Calculated properties

The (100) facet of RhNi₄Cu₄ (I4/mmm) (7.6 Å film) was studied in r2SCAN, where its calculated band-gap energy equals 0.0 eV. The (0001) facet of Y₃Mg₃RhCuZn (P-6) (Mg₃RhZn termination above Y₃Cu) was studied in r2SCAN, where its work function φ equals 3.6 eV. Within r2SCAN, FePd2 (P-3m1) is found to have a wavelength at the reflectance minimum of 490 nm and a reflectivity at the bottom of the spectral dip of 58 %. Within HISS, ZnIn₂Se₄ (zinc indium selenide) (P-42m) (-1% biaxial strain in the (001) plane) is found to have a lowest zone-center optical phonon frequency (negative if imaginary) of 59.97 cm⁻¹. LaPtZn₂Ge (Imm2) was studied in r2SCAN, where its ΔEf equals -0.7 eV per atom. BaLaCuS3 (Pnma) (at 300 K) was studied in r2SCAN+rVV10, where its median mean free path (MFP) of heat-conducting phonons equals 21 nm, its median vg (heat carriers) equals 2.0 km s⁻¹ and its median phonon lifetime (heat-carrying modes) equals 11 ps. Cs₂Fe₂P₃O₈F₇ (Aea2) was studied in r2SCAN+U, where its me* (DOS) equals 18 m0, its CB effective density of states at room temperature equals 2e+21 per cm³, its energy offset of the next same-spin conduction band equals 0.00 eV, its mh* equals 11 m0, its effective hole mass for density of states calculations equals 9.9 m0 and its valence band effective density of states Nv at room temperature equals 7.8e+20 per cm³. Within r2SCAN, EuZn (Pm-3m) is found to have a wavelength at the reflectance minimum of 530 nm and a reflectivity at the bottom of the spectral dip of 46 %. Rb₄SrCd₃F₁₂ (Im-3m) was studied in r2SCAN+SOC, where its spin splitting ΔEVB equals 0.00 meV, its spin-splitting parameter α of the valence band equals 0.00 eV Å, its energy separation of the spin-split conduction bands equals 0.00 meV and its spin-splitting strength α in the conduction band equals 0.00 eV Å. MnFe₃N₄ (I-42m) (double counting: following, bands: r2scan, kelvin: 600) was studied in r2SCAN+DMFT at 600 K, where its relative DMFT spectral weight of the magnetic ions at the poorer gap edge (taken as 0 for no gap or a gap set by a wide band) equals 0.00 %. Within r2SCAN, β-Nb2N (P-31m) is found to have an elastic stiffness C11 of 443 GPa, an elastic stiffness C12 of 168 GPa, an elastic stiffness C13 of 193 GPa, an elastic stiffness C33 of 446 GPa, an elastic stiffness C44 of 147 GPa and an elastic stiffness C15 of -31.1 GPa. Within r2SCAN+rVV10, Rb₂As₂Se₃S (P1) is found to have a principal EFG component Vzz at the S site of 16.4 ×10²¹ V/m², an asymmetry parameter of the electric field gradient at S of 0.14, an absolute value of the nuclear quadrupole coupling constant of sulfur of 27.6 MHz and a highest S NQR frequency of 13.8 MHz.